DFT results

According to r²SCAN, CeZr3NbN5 [R3m] has a unit cell volume (hexagonal axes) of 371.4 Å³ and a number of formula units Z of 3.
According to r²SCAN, WMoS4 [No. 187] has a unit cell volume of 114.2 Å³ and a number of atoms in the cell of 6.
According to GGA-PBEsol, Y2HfP3 [No. 12] has a unit cell volume of 242.2 Å³, a number of formula units Z of 2 and a volume per atom of 20.18 Å³.
According to r²SCAN, Ti4MoBeTe2 [No. 140] has a volume of the conventional unit cell (32 atoms) of 536.3 Å³.
At the SevenNet-0 (machine-learned potential) level, AgGa3 [P63/mmc] shows a volume of the conventional unit cell of 149.1 Å³ and a number of atoms in the cell of 8.
According to SevenNet-0 (machine-learned potential), Al4PN2Sb [P3m1] has a volume of the unit cell (Z = 1) of 127.1 Å³ and a volume per atom of 15.88 Å³.
According to PET-MAD-S 1.6+D3(BJ) (machine-learned potential), WMoO4 [No. 164] has a conventional cell volume of 139.3 Å³ and a number of formula units Z of 2.
According to r²SCAN, CsCuCdTe2 [Cmme] has a volume of the conventional unit cell (Z = 4) of 717.1 Å³.